[r²SCANh] Lu₂Cu₆ScIn₃O₁₂ (space group P3̄1m, No. 162): unit cell volume = 329.0 Å³, number of atoms in the cell = 24, volume per atom = 13.71 Å³
[DFT (PBEsol)] Li₂Co₃NbO₈ (space group R3̄m, No. 166): cell volume V (hexagonal axes, 42 atoms) = 397.7 Å³
[r²SCAN+SOC] WAl₃ (space group P4/mmm, No. 123): unit cell volume (Z = 1) = 62.24 Å³, volume per atom = 15.56 Å³
[DFT (r2SCAN)] BaSrBiF (space group P4/nmm, No. 129): unit-cell volume (8 atoms) = 264.7 Å³
[MACE-MPA-0+D3(BJ) (machine-learned potential)] MgAl2HfO6 (space group P4/mmm): volume of the unit cell = 95.21 Å³, number of formula units Z = 1, volume per atom = 9.521 Å³
[DFT (r2SCAN)] SrBeTh2N4 (space group Cmcm): unit-cell volume = 515.5 Å³, number of formula units Z = 4
[r²SCAN+rVV10] K₃AuTe₂ (space group R3̄c, No. 167): unit cell volume (hexagonal axes, 36 atoms) = 1450 Å³
[vdW-DF-C09] NiPtF₆ (space group R3̄, No. 148): unit cell volume (hexagonal axes) = 273.3 Å³, number of formula units Z = 3
[DFT (r2SCAN)] VZrCN (space group R3m, No. 160): unit cell volume (hexagonal axes, Z = 3) = 127.8 Å³
[DFT (r2SCAN)] RbCaIrH6 (space group P3m1): cell volume (Z = 1) = 130.0 Å³, volume per atom = 14.44 Å³
[DFT (r2SCAN)] Pd2AgAl (space group P4/mmm): unit cell volume (4 atoms) = 60.24 Å³, volume per atom = 15.06 Å³
[PET-OMat-S (machine-learned potential)] BaCoSe₂O₈ (space group C2/m, No. 12): conventional cell volume (Z = 2) = 384.1 Å³, volume per atom = 16.01 Å³
[DFT (PBE)] GeSi₃ (space group P2₁/m, No. 11): volume of the conventional unit cell = 169.9 Å³, number of formula units Z = 2
[r²SCAN+rVV10] silver indium selenide (space group P3m1, No. 156): cell volume V (4 atoms) = 111.5 Å³, volume per atom = 27.88 Å³
[PBE+D3(BJ)] TaSnTe₄ (space group P2/m, No. 10): cell volume = 175.6 Å³, number of atoms in the cell = 6
[DFT (PBEsol)] Al₅PSb₂As₂ (space group Cm, No. 8): conventional cell volume (20 atoms) = 494.7 Å³
[TPSSh] BeCdSi₂As₄ (space group I4̄, No. 82): unit cell volume (Z = 2) = 343.7 Å³
[r²SCAN+rVV10] TlSe-type thallium indium disulfide (space group I4/mcm, No. 140): unit-cell volume (16 atoms) = 404.8 Å³, volume per atom = 25.30 Å³
[DFT (PBEsol)] Ba2AlTaO6 (space group P4/mmm): volume of the conventional unit cell (Z = 1) = 126.9 Å³
[MACE-MPA-0 (machine-learned potential)] HfZrN (space group Cmmm, No. 65): cell volume (12 atoms) = 190.7 Å³
[r²SCAN+rVV10] sulfur hexafluoride (space group C2/m, No. 12): unit-cell volume (Z = 6) = 492.7 Å³
[r²SCAN+rVV10] La₄Pd₂ThTe₈ (space group P2, No. 3): volume of the conventional unit cell = 934.8 Å³, number of formula units Z = 2
[MACE-MPA-0 (machine-learned potential)] YNiSn₂ (space group Cmcm, No. 63): unit cell volume = 359.0 Å³, number of formula units Z = 4, volume per atom = 22.44 Å³
[DFT (r2SCAN)] Ba₄Zr₄Al₁₄Te (space group P4/mmm, No. 123): cell volume (23 atoms) = 569.9 Å³